Calculated properties

crystal; symmetry; functional; result
MnC3S; C2/m; r²SCAN; "volume of the conventional unit cell 310.6 Å³; number of formula units Z 4"
C12H8O2S; #4; r2SCAN+rVV10; "unit-cell volume 477.9 Å³; number of formula units Z 2"
In2GeI4; #12; PBEsol; "cell volume V 497.4 Å³; number of atoms in the cell 14"
MnTe; #63; PBEsol; "volume of the unit cell 170.2 Å³; number of atoms in the cell 8"